{"compound": "HgBe3S2Se2", "space_group": "Pmm2", "method": "PET-OMat-S (machine-learned potential)", "ΔH_f [eV atom⁻¹]": -0.67}
{"compound": "Ca3Ga4Si2", "space_group": "C2/m", "method": "DFT-r2SCAN", "electron occupation of the 4s subshell per gallium atom": 1.2, "mean energy of the filled gallium 4s states measured from the Fermi level [eV]": -6.77, "electron occupation of the 4p subshell per gallium atom": 2.6, "mean energy of the filled gallium 4p states measured from the Fermi level [eV]": -3.11, "electron occupation of the 3p subshell per silicon atom": 3.2, "mean energy of the filled silicon 3p states measured from the Fermi level [eV]": -3.39}
{"compound": "Ca2Pt3O8", "space_group": "R-3m", "system": "at 300 K", "method": "DFT-r2SCAN", "κ_L [W/m-K]": 27, "lattice thermal conductivity κ_pure of isotopically pure material [W/m-K]": 27, "lattice thermal conductivity κ_L for 100 nm grains [W/m-K]": 12, "lattice thermal diffusivity [mm²/s]": 12, "constant-volume heat capacity [MJ/(m³ K)]": 2.33, "heat-capacity-weighted anharmonic phonon linewidth as a percentage of frequency": 0.66}
{"compound": "Ag2InGa2", "space_group": "C2/m", "method": "DFT-r2SCAN", "color coordinate L*": 89, "CIELAB a*": -1, "yellowness (b*)": -3, "C*_ab": 3}
{"compound": "Ca2CrRuO6", "space_group": "P21/c", "method": "r²SCAN+U", "V_zz at the Ca nucleus [×10²¹ V/m²]": -2.07, "EFG asymmetry parameter η at the Ca site": 0.42, "magnitude of C_Q(Ca) [MHz]": 2.04, "max. NQR freq. (Ca) [MHz]": 0.430, "V_zz at the Cr nucleus [×10²¹ V/m²]": -0.49, "EFG asymmetry parameter η at the Cr site": 0.74}
{"compound": "cubic NiAl(110)/orthorhombic Sr2Sn(001) interface", "method": "r²SCAN+rVV10", "minimum atom–atom distance between film and substrate [angstrom]": 2.68, "interface dipole Δ [eV]": 2.27}
{"compound": "CdSbO2F", "space_group": "P21/m", "method": "SevenNet-l3i5+D3(BJ) (machine-learned potential)", "V/N [A^3/atom]": 15.6}
{"compound": "Cs2Ni2PaS4", "space_group": "C2/m", "method": "DFT-r2SCAN", "modulus of the Ni atomic spin moment with SO coupling [Bohr magnetons]": 0.34}
{"compound": "La8GeSb5", "space_group": "I-4", "method": "r²SCAN+rVV10", "free-carrier plasma frequency [eV]": 1.96, "root-mean-square Fermi velocity [×10⁵ m/s]": 2.11, "electrical resistivity times electron MFP [×10⁻¹⁶ Ω m²]": 28.3, "smallest intraband plasma frequency [eV]": 1.68, "maximum plasma frequency [eV]": 2.09, "ρ_0λ along the best axis [×10⁻¹⁶ Ω m²]": 25.2}
{"compound": "LaH2At", "space_group": "Pmmn", "method": "r²SCAN shifted to the HSE06 gap", "refractive index for 589 nm light polarised parallel to the a-axis": 2.81, "n (E ∥ b, λ = 589 nm)": 2.83, "RI at 589 nm (along c)": 2.95}
{"compound": "BiAuTe", "space_group": "P3m1", "method": "r²SCAN+rVV10", "ρλ figure of merit along the worst transport axis [×10⁻¹⁶ Ω m²]": 17.8}
{"compound": "CdHgZnS3", "space_group": "Imm2", "method": "DFT (LDA)", "electron effective mass [m0]": 0.07}
{"compound": "Sr2ZnZrSe5", "space_group": "Cmc21", "method": "r²SCAN+rVV10", "first-order pressure coefficient of the electronic gap [meV/GPa]": -44.9, "calculated band gap volume deformation potential [eV]": 2.14, "calculated direct band gap deformation potential ∂E_g,dir/∂ln V [eV]": 1.92, "bulk modulus (K) [GPa]": 47.6}
{"compound": "Cu(111) on LaAlO3(10−10) (rhombohedral perovskite structure)", "method": "r²SCAN+rVV10 with HSE06 band edges", "φ_Bn [eV]": 1.72}
{"compound": "La5YIn6", "space_group": "Immm", "method": "DFT-r2SCAN", "C44 [GPa]": 42.0, "C55 [GPa]": 6.3, "C66 [GPa]": 39.7}
{"compound": "ordered Sr0.5Ca0.5F2", "space_group": "R-3m", "system": "F monovacancy, Wyckoff 6c, x = 0, y = 0, z = 0.13, in the chemical potential limit that most favors the defect", "method": "r²SCAN with HSE06 band edges", "defect formation energy at mid-gap [eV]": -2.42}